DFT results

MACE-MPA-0 (machine-learned potential) predicts that InAl2N2Sb (Imm2, no. 44) has a unit cell volume of 208.6 Å³, a number of atoms in the cell of 12 and a volume per atom of 17.38 Å³.